Computed values

Crystal	Space group	Theory	Result
SrCa3Pb6Ga2	R3m	PBEsol	volume of the conventional unit cell (hexagonal axes) 1047 Å³; number of formula units Z 3; volume per atom 29.08 Å³
Tl2ZnGeS4	I-42m	TPSSh	volume of the conventional unit cell (Z = 2) 376.5 Å³
La2Pt3	P4/mbm	r2SCAN	volume of the conventional unit cell 230.6 Å³; number of formula units Z 2
Al3NbO6	P21/m	r2SCAN	volume of the conventional unit cell (20 atoms) 205.0 Å³
Ag8Ga2Al	C2/m	r2SCAN	volume of the conventional unit cell 369.6 Å³; number of formula units Z 2
ZrAu5Sb	P4/mmm	AM05	volume of the conventional unit cell 138.8 Å³; number of formula units Z 1; volume per atom 19.83 Å³
zinc-blende magnesium sulphide	-	PBE+D3	volume of the conventional unit cell (8 atoms) 178.2 Å³; volume per atom 22.27 Å³
ZrRuGe2Si2	C2	r2SCAN+rVV10	volume of the conventional unit cell 182.8 Å³; number of atoms in the cell 12
Pr2AlNiO6	R-3	r2SCAN	volume of the conventional unit cell (hexagonal axes) 327.2 Å³; number of atoms in the cell 30
Al2Ga2As3Sb	Amm2	WC	volume of the conventional unit cell 390.4 Å³; number of atoms in the cell 16
Rb2NaScCl6	Fm-3m	r2SCAN	volume of the conventional unit cell (Z = 4) 1110 Å³; volume per atom 27.74 Å³
Na2Nb2O3Se3	R3	PBE	volume of the conventional unit cell (hexagonal axes, Z = 3) 558.3 Å³
Ag2Cl	P-3m1	PBE+D3+SOC	volume of the conventional unit cell (Z = 1) 57.99 Å³; volume per atom 19.33 Å³
Ag3AuHg2O8	P-1	r2SCAN	volume of the conventional unit cell 181.9 Å³; number of formula units Z 1; volume per atom 12.99 Å³
zirconium ditelluride (ZrTe2)	P-3m1	PBE+D3(BJ)	volume of the conventional unit cell (Z = 1) 84.20 Å³
IrRh	P-6m2	PBEsol	volume of the conventional unit cell (Z = 1) 27.65 Å³; volume per atom 13.83 Å³